Computed values

[SCAN0] NaLaS2 (space group R3m): calculated lowest direct band-gap energy E_dir = 4.590 eV
[DD-RSH-CAM] PtBa2Se (space group P4/mmm): calculated lowest direct band-gap energy E_dir = 1.800 eV
[r2SCAN meta-GGA] Hg4CdMgS6 (space group Cm), uniaxial strain ε = -0.8% along [100]: calculated lowest direct band-gap energy E_dir = 0.743 eV
[DFT (PBEsol)] Cd3HgS3Se (space group Amm2): calculated lowest direct band-gap energy E_dir = 0.364 eV